YMgTl (P-62m) was studied in r2SCAN + SOC (remark: The undoped crystal's own electrons and holes change the coefficient by 10 μV/K or more up to 10²⁰ per cm³ at 300 K, up to 10²⁰ at 600 K and up to 10²¹ at 900 K, and the second set's often at heavier doping and lower temperature too. Those values, of which some even have their sign reversed, hang on the overlap, and on giving electrons and holes the same relaxation time. r2SCAN can close a real gap. HSE06 gives these bands no gap), where its S (undoped, 300 K) equals -27 uV/K, its S (undoped, 600 K) equals -35 uV/K and its S (undoped, 900 K) equals -26 uV/K. Within HSE06 + SOC, AgP15 (P-1) is found to have a S (undoped, 900 K) of 71 uV/K.